Computed values

We ran r2SCAN on Be$_2$TiO$_4$ [R-3] and found that its modulus of rigidity is 62 GPa and its Young modulus is 164 GPa.

We ran r2SCAN on CaBe$_2$P$_2$ [P-3m1] and found that its modulus of rigidity is 65.6 GPa and its Young modulus is 157 GPa.

When Rb2V2O3S2 [C2/m] is calculated with r2SCAN+rVV10, the modulus of rigidity is 28 GPa and the Young modulus is 72 GPa.

When Te$_4$O$_{11}$F$_2$ [C2] is calculated with r2SCAN, the modulus of rigidity is 93 GPa and the Young modulus is 221 GPa.

When Bi$_2$Pd$_5$O$_8$ [P-4m2] is calculated with r2SCAN+rVV10, the modulus of rigidity is 23 GPa and the Young modulus is 65.4 GPa.

When Fe$_2$(TeO$_3$)$_3$ [P6$_3$/m] is calculated with r2SCAN+U, the modulus of rigidity is 16.8 GPa and the Young modulus is 42 GPa.

We ran r2SCAN on MgAuGa [P-62m] and found that its modulus of rigidity is 33.7 GPa and its Young modulus is 89 GPa.

We ran r2SCAN on NiSi [Pmmn] and found that its modulus of rigidity is 81 GPa and its Young modulus is 212 GPa. When NiSi (Pnma) is measured, the Young's modulus is 132 GPa (average for polycrystalline thin film).

We ran PBEsol on Sn$_4$P$_3$S [Pm-3m] and found that its modulus of rigidity is 31 GPa and its Young modulus is 83 GPa.

We ran r2SCAN on Li$_2$HfO$_3$ [C2/c] and found that its modulus of rigidity is 69 GPa and its Young modulus is 173 GPa.

We ran r2SCAN on CaTh(PO$_4$)$_2$ [Pc] and found that its modulus of rigidity is 57 GPa and its Young modulus is 145 GPa.

We ran PBE on Mo2SiS [P-6m2] and found that its modulus of rigidity is 114 GPa and its Young modulus is 288 GPa.

We ran r2SCAN on ScMgGe [P4/nmm] and found that its modulus of rigidity is 51 GPa and its Young modulus is 125 GPa.

We ran PBE on Sc2Ni3Si [P63/mmc] and found that its modulus of rigidity is 76 GPa and its Young modulus is 193 GPa.

We ran PBE on PrSiB$_3$ [I4$_1$/amd] and found that its modulus of rigidity is 88 GPa and its Young modulus is 217 GPa.

We ran r2SCAN on ZrTiAs [I4/mmm] and found that its modulus of rigidity is 77 GPa and its Young modulus is 197 GPa.